Calculated properties

| Formula | Symmetry | Functional | Net magnetic moment [μB/formula unit] |
|---|---|---|---|
| monoclinic HgFeO2 | P21/c | r2SCAN+U | 0.00 |
| monoclinic Ba2HgO2I2 | C2/m | LDA | 0.00 |
| cubic CoFe | Pm-3m | PBE | 4.60 |
| Ba2BiCu4O8 | Cmmm | r2SCAN+U | 0.00 |